DFT results

chalcopyrite MgSiP<sub>2</sub> in I-42d was studied in Kwant, on bands from HSE06 with spin-orbit coupling (remark: or less), where its forward peak current density of the tunnel junction equals -6 log₁₀ of A/cm².